Calculated properties

Within r2SCAN+rVV10, Cs2SiTeS2 (C2/m) is found to have a unit cell volume (Z = 4) of 900.0 Å³.
Within PBEsol, Co10VTa5 (Immm) is found to have a unit cell volume of 398.0 Å³ and a number of atoms in the cell of 32.